DFT results

r2SCAN predicts that perovskite SrFeO3 has an energy above hull of 0.0 meV/atom, a cohesive energy of 5.28 eV/atom, a states at Fermi level of 0.17 per eV per atom, an unenhanced Sommerfeld coefficient of 2.00 mJ/(mol K²) and a density of 5.66 g/cm³. As measured, it has a density of 5.488 g/cm³ (perovskite, from unit-cell volume).